Computed values

palladium gallium arsenide Pd3GaAs in Pmc21, No. 26 | r²SCAN | cell volume V (Z = 2) 171.9 Å³
Pb2ScNbO6 in Pmm2 | MACE-MPA-0 (machine-learned potential) | conventional cell volume (Z = 1) 144.9 Å³
AlGaNSb in Cc, No. 9 | r²SCAN | volume of the unit cell (Z = 4) 287.5 Å³
SbInSe2 in R-3m, No. 166 | PBEsol | cell volume V (hexagonal axes) 313.5 Å³ | number of atoms in the cell 12
diyttrium triselenide (Y2Se3) in R-3c, No. 167 | HSE06 | volume of the unit cell (hexagonal axes, 30 atoms) 860.8 Å³ | volume per atom 28.69 Å³
AlBAs2 in P-4m2 | WC | unit cell volume (Z = 2) 143.7 Å³
intermetallic EuAl4 in I4/mmm, No. 139 | r²SCAN | conventional cell volume 210.3 Å³ | number of formula units Z 2
CrPSe3 in C2/m, No. 12 | PBE | volume of the unit cell (Z = 4) 506.6 Å³ | volume per atom 25.33 Å³
GeSi5C2 in P3m1, No. 156 | r²SCAN | conventional cell volume 120.5 Å³ | number of formula units Z 1
Mg8In2Ga3 in Cmmm | r²SCAN | volume of the unit cell 596.7 Å³ | number of formula units Z 2 | volume per atom 22.95 Å³
barium tungsten oxide Ba3W2O9 in R-3m, No. 166 | r2SCAN+D3(BJ)-ATM | cell volume V (hexagonal axes, 42 atoms) 591.7 Å³
fcc nickel | PBEsol | conventional cell volume 41.51 Å³ | number of atoms in the cell 4 | volume per atom 10.38 Å³